CrVO5 in #62; r2SCAN+U; vibrational entropy at 50 K 8.4 J/(mol K); vibrational entropy at 100 K 31.5 J/(mol K); vibrational entropy at 200 K 84.0 J/(mol K); vibrational entropy at 298 K 128.1 J/(mol K); vibrational entropy at 600 K 227.5 J/(mol K); vibrational entropy at 1000 K 310.8 J/(mol K)